DFT results

Within r2SCAN, monoclinic MgBe$_{2}$Se$_{3}$ (No. 9) is found to have a C$_{V}$ at 50 K of 28.8 J/(mol K), a C$_{V}$ at 100 K of 64.8 J/(mol K), a C$_{V}$ at 200 K of 107.4 J/(mol K), a C$_{V}$ at 298 K of 126.6 J/(mol K), a C$_{V}$ at 600 K of 142.8 J/(mol K) and a C$_{V}$ at 1000 K of 147.0 J/(mol K).

Within r2SCAN, rhombohedral ordered In$_{1.5}$Al$_{0.5}$O$_{3}$ (No. 148) is found to have a C$_{V}$ at 50 K of 11.5 J/(mol K), a C$_{V}$ at 100 K of 34.5 J/(mol K), a C$_{V}$ at 200 K of 73.5 J/(mol K), a C$_{V}$ at 298 K of 95.0 J/(mol K), a C$_{V}$ at 600 K of 115.5 J/(mol K) and a C$_{V}$ at 1000 K of 121.5 J/(mol K).